Calculated properties

1. SiC3 [F-43m, No. 216]: HSE06, on the structure from r2SCAN optical dielectric constant ε_∞ calculated with HSE06 4.03
2. HgP [R-3m, No. 166]: HSE06, on the structure from r2SCANh optical dielectric constant ε_∞ calculated with HSE06 22.36
3. γ-C2S [Pnma, No. 62]: HSE06, on the structure from r2SCAN+U optical dielectric constant ε_∞ calculated with HSE06 2.72